Crystal, Space group, Functional, Result
SnZnY, Ima2, AM05, conventional cell volume (12 atoms) 265.6 Å³
AlHg2Pt5Si7, R3m, r²SCAN, "cell volume (hexagonal axes, Z = 3) 772.2 Å³; volume per atom 17.16 Å³"
SnAlCuSe4, I-4, PBEsol, volume of the unit cell 340.2 Å³; number of formula units Z 2
MgS2C2N2, P21/c, r²SCAN, volume of the unit cell (Z = 2) 239.7 Å³
ordered Sn0.2Si0.8C, Cm, MACE-MPA-0 (machine-learned potential), unit cell volume 232.6 Å³; number of atoms in the cell 20
SnBiAgS4, Imma, LDA, volume of the conventional unit cell 655.7 Å³; number of atoms in the cell 28
Zn3Hg2S4Se, Cm, r²SCAN, unit cell volume 450.4 Å³; number of formula units Z 2
Fe2MnO2F4, Pnnm, r2SCAN+U, unit-cell volume 209.2 Å³; number of formula units Z 2; volume per atom 11.62 Å³
Al2PtCo, P3m1, PBEsol, unit cell volume (Z = 3) 167.0 Å³
ThLiSb, P4/nmm, r²SCAN, cell volume (6 atoms) 151.7 Å³
Sn2Pb4SeTe5, P3m1, LDA, volume of the conventional unit cell 368.1 Å³; number of formula units Z 1; volume per atom 30.68 Å³
LuN, Fm-3m, B3LYP, cell volume (Z = 4) 110.4 Å³